{"compound": "SiAs₂S₅", "space_group": "P-42₁m", "method": "r²SCAN+D4", "cell volume V (Z = 2) [Å³]": 436.3}
{"compound": "Sr2RuGa", "space_group": "R3m", "method": "rev-vdW-DF2", "conventional cell volume (hexagonal axes) [Å³]": 389.1, "number of formula units Z": 3}
{"compound": "CdHgMgS₃", "space_group": "P3m1", "method": "LDA", "unit cell volume [Å³]": 140.4, "number of formula units Z": 1, "volume per atom [Å³]": 23.40}
{"compound": "IrCu₄O₄", "space_group": "Fmmm", "method": "r2SCAN", "unit cell volume [Å³]": 3174, "number of atoms in the cell": 288, "volume per atom [Å³]": 11.02}